TaPd9Al2 (P4/mmm) | r²SCAN | energy above the convex hull 8 meV atom⁻¹ | E_coh per atom 4.94 eV per atom | density of states at the Fermi energy 0.35 per eV per atom | γ_bare 10.0 mJ/(mol K²) | crystallographic density Dx 11.18 g/cc | spin-orbit-corrected formation energy per atom -0.605 eV per atom
Ce2Ni2Zn (Immm, orthorhombic) | r²SCAN | energy above the convex hull 71 meV atom⁻¹ | E_coh per atom 4.06 eV per atom | density of states at the Fermi energy 1.27 per eV per atom | γ_bare 14.90 mJ/(mol K²) | crystallographic density Dx 8.24 g/cc
Tb5Tl3 (I4/mcm, tetragonal) | r²SCAN (remark: 4f levels left out) | energy above the convex hull 33 meV atom⁻¹ | density of states at the Fermi energy 0.61 per eV per atom | γ_bare 11.44 mJ/(mol K²) | crystallographic density Dx 10.04 g/cc | spin-orbit-corrected formation energy per atom -0.471 eV per atom
Ce6Ru2Hg (C2/m) | r²SCAN | energy above the convex hull 0.0 meV atom⁻¹ | E_coh per atom 4.46 eV per atom | density of states at the Fermi energy 1.58 per eV per atom | γ_bare 33.48 mJ/(mol K²) | crystallographic density Dx 9.25 g/cc | spin-orbit-corrected formation energy per atom -0.372 eV per atom
YCuSn3 (Pbcm, orthorhombic) | r²SCAN | energy above the convex hull 79 meV atom⁻¹ | E_coh per atom 3.89 eV per atom | density of states at the Fermi energy 0.45 per eV per atom | γ_bare 5.25 mJ/(mol K²) | crystallographic density Dx 7.28 g/cc | spin-orbit-corrected formation energy per atom -0.329 eV per atom
LaMgFe4 (F-43m) | r²SCAN | energy above the convex hull 224 meV atom⁻¹ | E_coh per atom 3.87 eV per atom | density of states at the Fermi energy 0.55 per eV per atom | γ_bare 7.74 mJ/(mol K²) | crystallographic density Dx 6.58 g/cc
Ca3ScPt4 (P4/mmm, tetragonal) | r²SCAN | energy above the convex hull 28 meV atom⁻¹ | E_coh per atom 5.16 eV per atom | density of states at the Fermi energy 0.38 per eV per atom | γ_bare 7.04 mJ/(mol K²) | crystallographic density Dx 9.80 g/cc | spin-orbit-corrected formation energy per atom -0.979 eV per atom
Y5Pt2O12 (C2/m) | r²SCAN | energy above the convex hull 33 meV atom⁻¹ | E_coh per atom 6.27 eV per atom | density of states at the Fermi energy 0.29 per eV per atom | γ_bare 12.9 mJ/(mol K²) | crystallographic density Dx 6.77 g/cc | spin-orbit-corrected formation energy per atom -2.810 eV per atom